compound, space group, method, result
C17H13BrN4O2S, "P-1, #2", r²SCAN+rVV10, unit-cell volume (Z = 2) 771.4 Å³
AgZn4In, "F-43m, #216", r2SCAN meta-GGA, unit-cell volume (24 atoms) 394.3 Å³; volume per atom 16.43 Å³
Ba2SrV2O8, "R-3m, #166", DFT (PBEsol), unit-cell volume (hexagonal axes) 590.7 Å³; number of atoms in the cell 39; volume per atom 15.15 Å³
Ba2CoWO6, Fm-3m, DFT (PBEsol), unit-cell volume (Z = 4) 518.4 Å³
BaGa2O4, Cc, MACE-MPA-0 (machine-learned potential), unit-cell volume 463.0 Å³; number of formula units Z 4; volume per atom 16.53 Å³
thallium tellurite, "P-3m1, #164", r2SCAN meta-GGA, unit-cell volume 284.9 Å³; number of atoms in the cell 12
Sr3Ca7Au4, "C2/m, #12", r2SCAN meta-GGA, unit-cell volume 923.2 Å³; number of formula units Z 2; volume per atom 32.97 Å³
NbNiCo4, F-43m, r²SCAN+rVV10, unit-cell volume (Z = 4) 285.1 Å³
MgZnO2, "R-3m, #166", MACE-MPA-0 (machine-learned potential), unit-cell volume (hexagonal axes) 118.8 Å³; number of formula units Z 3
Nb2Ta, "C2/m, #12", SevenNet-l3i5 (machine-learned potential), unit-cell volume 109.8 Å³; number of atoms in the cell 6; volume per atom 18.30 Å³
Ag4LaY, "F-43m, #216", HSE06 hybrid DFT, unit-cell volume 549.1 Å³; number of atoms in the cell 24
Th2S3-type titanium(III) oxide, -, SevenNet-l3i5 (machine-learned potential), unit-cell volume (Z = 4) 184.0 Å³